Simulation summary

At the r2SCAN meta-GGA level, monoclinic Pd3NiSr4Se8 (#12) shows an average distance between Pd and its 4 nearest neighbours of 2.484 Å and an average distance between Ni and its 4 nearest neighbours of 2.377 Å.